Simulation summary

formula, space group, functional, result
wurtzite AlP, P63mc, PET-OMAD-S (machine-learned potential), unit cell volume (4 atoms) 81.92 Å³; volume per atom 20.48 Å³
Sc₂InGaO₆, P3̄m1, PBE, unit cell volume 125.3 Å³; number of formula units Z 1